r2SCAN with the coupling to phonons gives Ti4ON [Fdd2] (spin-orbit: if heavy) a Sommerfeld coefficient γ in r2SCAN, with any correction for spin-orbit coupling of 9.17 mJ/(mol K²).
r2SCAN with the coupling to phonons predicts that orthorhombic Be2Pd [No. 62] has a Sommerfeld coefficient γ in r2SCAN, with any correction for spin-orbit coupling of 2.22 mJ/(mol K²).
Eliashberg theory (on r2SCAN's linear response, with PBEsol's spin-orbit correction) gives tetragonal Hf3Sn [No. 139] a Sommerfeld coefficient γ in r2SCAN, with any correction for spin-orbit coupling of 7.06 mJ/(mol K²), a superconducting temperature by anisotropic Eliashberg theory in r2SCAN, with any correction for spin-orbit coupling of 0.2 K, an electron-phonon coupling λ of 0.38, a superconducting temperature by isotropic Eliashberg theory of 0.1 K, a London penetration depth without defects in r2SCAN, with any correction for spin-orbit coupling of 61 nm and a coherence length without defects in r2SCAN, with any correction for spin-orbit coupling of 3280 nm.
r2SCAN with the coupling to phonons predicts that La4Rh3Si [Pmm2] has a Sommerfeld coefficient γ in r2SCAN, with any correction for spin-orbit coupling of 17.40 mJ/(mol K²).
r2SCAN with the coupling to phonons predicts that orthorhombic Al3B8 [No. 69] (spin-orbit: if heavy) has a Sommerfeld coefficient γ in r2SCAN, with any correction for spin-orbit coupling of 6.50 mJ/(mol K²).
r2SCAN with the coupling to phonons gives Sc3MgC4 [Immm] (spin-orbit: if heavy) a Sommerfeld coefficient γ in r2SCAN, with any correction for spin-orbit coupling of 5.86 mJ/(mol K²).
r2SCAN with the coupling to phonons predicts that hexagonal BaNb3O6 [No. 189] (spin-orbit: if heavy) has a Sommerfeld coefficient γ in r2SCAN, with any correction for spin-orbit coupling of 4.80 mJ/(mol K²).